Computed values

crystal  space group  case  theory  result
CoGaO3  P63/mmc  -  HSE06+BSE  spectral position of the lowest-energy bright exciton 3.699 eV; absorption edge at α = 10 μm⁻¹ 3.554 eV
clinoenstatite (MgSiO3)  P21/c  Mg vacancy, site 4e at 0.24 0.01 0.46  HSE  emission bandwidth at 300 K for electron capture by a center of charge -1 0.86 eV